Simulation summary

monoclinic Rb₃VF₆ (#12) | r2SCAN+U | principal component of the electric field gradient at the vanadium site: 8.39 ×10²¹ V/m² | electric field gradient asymmetry η at the vanadium nucleus: 0.28 | magnitude of the V quadrupole coupling constant: 10.5 MHz | position of the highest-frequency peak in the vanadium NQR spectrum: 2.24 MHz
hexagonal MgRhGa (#187) | r2SCAN | principal component of the electric field gradient at the magnesium site: 0.32 ×10²¹ V/m² | electric field gradient asymmetry η at the magnesium nucleus: 0.00 | magnitude of the Mg quadrupole coupling constant: 1.52 MHz | position of the highest-frequency peak in the magnesium NQR spectrum: 0.456 MHz | principal component of the electric field gradient at the rhodium site: -4.31 ×10²¹ V/m² | electric field gradient asymmetry η at the rhodium nucleus: 0.00
monoclinic Ca₃MgZn₃ (#11) | r2SCAN | principal component of the electric field gradient at the magnesium site: -1.04 ×10²¹ V/m² | electric field gradient asymmetry η at the magnesium nucleus: 0.39 | magnitude of the Mg quadrupole coupling constant: 4.98 MHz | position of the highest-frequency peak in the magnesium NQR spectrum: 1.45 MHz
orthorhombic TiNb₁₂Al₃ (#47) | r2SCAN | principal component of the electric field gradient at the titanium site: -0.57 ×10²¹ V/m² | electric field gradient asymmetry η at the titanium nucleus: 0.72 | magnitude of the Ti quadrupole coupling constant: 3.43 MHz | position of the highest-frequency peak in the titanium NQR spectrum: 0.693 MHz
orthorhombic TiNbP (#62) | r2SCAN | principal component of the electric field gradient at the titanium site: -1.34 ×10²¹ V/m² | electric field gradient asymmetry η at the titanium nucleus: 0.91 | magnitude of the Ti quadrupole coupling constant: 7.97 MHz | position of the highest-frequency peak in the titanium NQR spectrum: 1.56 MHz | principal component of the electric field gradient at the niobium site: -1.98 ×10²¹ V/m² | electric field gradient asymmetry η at the niobium nucleus: 0.37
C15 NdMg₂ | r2SCAN | principal component of the electric field gradient at the neodymium site: 0.00 ×10²¹ V/m² | principal component of the electric field gradient at the magnesium site: 0.74 ×10²¹ V/m² | electric field gradient asymmetry η at the magnesium nucleus: 0.00 | magnitude of the Mg quadrupole coupling constant: 3.54 MHz | position of the highest-frequency peak in the magnesium NQR spectrum: 1.06 MHz
triclinic C₁₉H₁₅FO₂ (#2) | r2SCAN+rVV10 | principal component of the electric field gradient at the fluorine site: 27.4 ×10²¹ V/m² | electric field gradient asymmetry η at the fluorine nucleus: 0.19
Rb5KBr6 (C2/m) | r2SCAN+rVV10 | principal component of the electric field gradient at the potassium site: -0.038 ×10²¹ V/m² | electric field gradient asymmetry η at the potassium nucleus: 0.39 | magnitude of the K quadrupole coupling constant: 0.056 MHz | position of the highest-frequency peak in the potassium NQR spectrum: 0.029 MHz